[r2SCAN] LaAsP4 (space group P21/m): Cv (T = 50 K) = 35.4 J/(mol K), Cv (T = 100 K) = 73.2 J/(mol K), Cv (T = 200 K) = 114.0 J/(mol K), Cv (T = 298 K) = 130.8 J/(mol K), Cv (T = 600 K) = 144.6 J/(mol K), Cv (T = 1000 K) = 147.6 J/(mol K)
[r2SCAN] Sc4Co2NiGa (space group R-3m): formation energy relative to the convex hull = 18 meV/atom, E_coh per atom = 4.58 eV per atom, N(EF) = 0.39 per eV per atom, γ_band = 7.44 mJ/(mol K²), calculated density = 5.35 g cm⁻³
[r2SCAN] PdAuSe2 (space group R-3m): formation energy relative to the convex hull = 86 meV/atom, E_coh per atom = 3.32 eV per atom, N(EF) = 0.52 per eV per atom, γ_band = 4.88 mJ/(mol K²), calculated density = 8.26 g cm⁻³, heat of formation with spin-orbit effects included = -0.163 eV per atom
[r2SCAN] Ag2AlBSe4 (space group I-4): minimum optical phonon frequency ω_min at the Γ point (imaginary modes negative) = 24.87 cm-1, average linear CTE at room temperature = 7.386 ppm/K, mode-averaged Grüneisen parameter at room temperature = 0.894, Cp (300 K) = 179.84 J/(mol K), S at 298.15 K = 280.64 J/(mol K)